{"formula": "CsEuSiS4", "sg": "P212121", "case": "calculated at 300 K", "xc": "r2SCAN+rVV10", "cubic forces at classical thermal displacements percent of harmonic": 20, "four phonon percent of heat carrying phonons scattering": 9, "tunnelling percent of conductivity": 9}
{"formula": "Ba2N (dibarium nitride)", "sg": "R-3m", "case": "(10-11) slab, Ba termination above N", "xc": "r2SCAN+rVV10", "surface energy [J/m2]": 0.37}
{"formula": "TaNbSi2C4", "sg": "P3m1", "case": "(10-10) in-plane biaxial strain of -1.5%", "xc": "LDA", "calculated band gap [eV]": 0.00}
{"formula": "La4RuSb", "sg": "P21/m", "xc": "r²SCAN", "magnetisation [T]": 0.030, "spin polarisation at Fermi level [%]": 3}
{"formula": "HfNb2P", "sg": "Cmcm", "xc": "r²SCAN", "formation energy [eV/atom]": -0.85}
{"formula": "Zn8GaAl6", "sg": "P-3", "xc": "r²SCAN", "permittivity at 633 nm (ε1)": -47, "permittivity at 633 nm (ε2)": 28}
{"formula": "ScZr2N3", "sg": "P-3m1", "case": "(10-11) surface, ending in half a plane of Sc over N", "xc": "r²SCAN", "tensile surface stress averaged over directions [N/m]": 1.3}
{"formula": "HfSnO4", "sg": "I-4m2", "xc": "r²SCAN", "lowest optical phonon at the zone centre (negative if imaginary) [cm⁻¹]": 131.7, "mean lattice thermal conductivity at 300 K [W/(m K)]": 21.60, "lattice thermal conductivity across the c axis at 300 K [W/(m K)]": 26.17, "mean lattice thermal conductivity at 300 K with a single isotope of each element [W/(m K)]": 21.88}
{"formula": "K2AgNbS4", "sg": "Fddd", "xc": "HSE06", "calculated band gap [eV]": 3.06}
{"formula": "defect chalcopyrite mercury gallium selenide", "case": "uniaxial strain ∥ [001]: +2%", "xc": "LDA", "hole mass (harmonic mean over directions) [m_e]": 0.219}
{"formula": "Mn3PtS8", "sg": "R-3m", "xc": "HSE06", "calculated band gap [eV]": 1.01}
{"formula": "Rh3Ir", "sg": "Pm-3m", "case": "+3% uniaxial strain along [001]", "xc": "PBEsol", "lowest optical phonon at the zone centre (negative if imaginary) [cm⁻¹]": 143.7}